Simulation summary

Formula & Space group & Theory & Result \\
\hline
cubic antiperovskite Na3OI & - & DFT-PBE & conventional cell volume (Z = 1) 106.3 Å³; volume per atom 21.27 Å³ \\
Bi2CaO6 & P-31m, #162 & MACE-MPA-0 (machine-learned potential) & conventional cell volume (Z = 1) 138.6 Å³ \\
CsGeClI2 & Pmm2, #25 & optB88-vdW & conventional cell volume 380.1 Å³; number of formula units Z 2 \\
Pt4BSi & C2/m & MACE-MPA-0 (machine-learned potential) & conventional cell volume (12 atoms) 173.1 Å³; volume per atom 14.43 Å³ \\